DFT results

Q: What does AM05 give for rhombohedral Ni2O6RuTa (space group R3) (remark: another spin order may be lower)?
A: The total spin moment is 1.05 μB/formula unit.

Q: What does r2SCAN give for rhombohedral LaNi9Zr2 (space group R-3m)?
A: The total spin moment is 0.00 μB/formula unit.

Q: What does r2SCAN give for α-platinum(IV) oxide (space group P-3m1)?
A: The total spin moment is 0.00 μB/formula unit.

Q: What does r2SCAN give for hexagonal Au3Hf4K5O12 (space group P-62m)?
A: The total spin moment is 0.00 μB/formula unit.

Task: estimate the r²SCAN+U result for Sr3CrV2O9 (space group P-3m1).
Answer: total spin moment 2.00 μB/formula unit

Task: estimate the r2SCAN result for orthorhombic NiZn2 (space group Cmcm).
Answer: total spin moment 0.00 μB/formula unit

Q: What does r²SCAN+U give for rhombohedral CuF6Fe (space group R-3)?
A: The total spin moment is 3.00 μB/formula unit.

Task: estimate the r2SCAN result for YMn4Au3 (space group P4/nmm).
Answer: total spin moment 0.10 μB/formula unit

Task: estimate the r2SCAN result for Sc2Mn5 (space group C2).
Answer: total spin moment 0.00 μB/formula unit

Q: What does r2SCAN give for Na2Mn2O3F2 (space group C2/m) (remark: another spin order may be lower)?
A: The total spin moment is 8.00 μB/formula unit.

Task: estimate the PBE+U result for tetragonal CoGe2O7Pb2 (space group P-421m).
Answer: total spin moment 0.00 μB/formula unit

Task: estimate the r²SCAN+U result for trigonal Co2CuLa3O9 (space group P-3c1).
Answer: total spin moment 0.00 μB/formula unit

Q: What does r2SCAN give for trigonal C2Mo3N2Ti (space group P3m1) (remark: another spin order may be lower)?
A: The total spin moment is 0.81 μB/formula unit.

Task: estimate the r2SCAN result for monoclinic CoFe2Mn6 (space group P21/m).
Answer: total spin moment 0.00 μB/formula unit

Q: What does r2SCAN give for MnP-type tungsten phosphide?
A: The total spin moment is 0.00 μB/formula unit.

Q: What does r²SCAN0 give for Magnéli phase O9V5 (space group P-1)?
A: The total spin moment is 7.0 μB/formula unit.